Simulation summary

ordered GaP₀.₂₅As₀.₇₅ (Pmm2)
functional: GFN1-xTB (tight binding)
unit cell volume (8 atoms): 189.0 Å³

AgLiCs₂Se₂ (Ibam)
functional: r2SCAN+rVV10
unit cell volume (24 atoms): 696.7 Å³
volume per atom: 29.03 Å³

ordered Hf₀.₅Zr₀.₅CO₄ (I4̄m2)
functional: SevenNet-0 (machine-learned potential)
unit cell volume (24 atoms): 233.0 Å³

Ta₅Zr₂ (I4/mmm)
functional: MACE-MPA-0 (machine-learned potential)
unit cell volume (14 atoms): 274.0 Å³
volume per atom: 19.57 Å³

Ga₃ZnY (I4mm)
functional: GGA-PBEsol
unit cell volume: 181.1 Å³
number of formula units Z: 2
volume per atom: 18.11 Å³

TaWMoN3 (P3m1)
functional: SevenNet-0 (machine-learned potential)
unit cell volume: 63.47 Å³
number of formula units Z: 1
volume per atom: 10.58 Å³

nickel ditelluride (Cmcm)
functional: rVV10
unit cell volume (12 atoms): 293.4 Å³

full-Heusler InTiNi₂
functional: rev-vdW-DF2
unit cell volume (16 atoms): 225.3 Å³
volume per atom: 14.08 Å³

Ni₃IrSi₄ (Pm)
functional: GGA-PBEsol
unit cell volume (8 atoms): 99.99 Å³

CdHg₂La (Fm3̄m)
functional: PET-MAD-S 1.6 (machine-learned potential)
unit cell volume: 396.2 Å³
number of atoms in the cell: 16

hafnium germanate (I4₁/amd)
functional: r²SCAN
unit cell volume: 276.5 Å³
number of atoms in the cell: 24

Cs₄H₄TeSSe₂ (Cm)
functional: HSE
unit cell volume (24 atoms): 866.3 Å³